Simulation summary

We ran r2SCAN meta-GGA on Y3Sc5O4 (C2) and found that its unit-cell volume is 416.2 Å³ and its number of formula units Z is 2.
We ran r²SCAN+rVV10 on Na2SrPuBr8 (P2/m, monoclinic) and found that its cell volume (12 atoms) is 399.2 Å³ and its volume per atom is 33.27 Å³.
We ran DFT (PBEsol) on ordered Ga0.6Al0.4As0.4Sb0.6 (R3m, rhombohedral) and found that its volume of the conventional unit cell (hexagonal axes) is 785.5 Å³, its number of atoms in the cell is 30 and its volume per atom is 26.18 Å³.
When Hf3Mn2Pd (P4/mmm) is calculated with DFT (PBEsol), the cell volume (Z = 1) is 95.73 Å³.
When K2CoFeO4 (Pc, monoclinic) is calculated with r²SCAN+U, the unit cell volume is 249.8 Å³ and the number of atoms in the cell is 16.
We ran r2SCAN meta-GGA on CrPd14Te (P4/mmm, tetragonal) and found that its volume of the unit cell (Z = 1) is 244.0 Å³.
We ran DFT (PBEsol) on Ti5CrSi2 (P-4m2) and found that its unit-cell volume (8 atoms) is 114.4 Å³.
When InGa3S4 (P3m1, trigonal) is calculated with PBE+D3(BJ), the unit-cell volume is 179.8 Å³, the number of formula units Z is 1 and the volume per atom is 22.48 Å³.
We ran DFT (PBEsol) on ordered Mg0.5Zn0.5S0.75Se0.25 (P3m1, trigonal) and found that its cell volume V (8 atoms) is 173.5 Å³.
We ran r2SCAN meta-GGA on CaRhZnGe2 (I-4m2, tetragonal) and found that its unit cell volume (Z = 2) is 181.5 Å³ and its volume per atom is 18.15 Å³.
When Pt3NiSe8 (R-3m) is calculated with r²SCAN+D3(BJ), the conventional cell volume (hexagonal axes, Z = 3) is 779.6 Å³.
When RnF4 (P2_1/c, monoclinic) is calculated with r²SCAN+rVV10, the conventional cell volume (Z = 2) is 160.5 Å³.